Cs2USCl5 (I4mm, #107) by r²SCAN+U shifted to the HSE06 gap => n(E ⊥ c) at 589 nm 1.80, refractive index at 589 nm for light polarized along c 1.99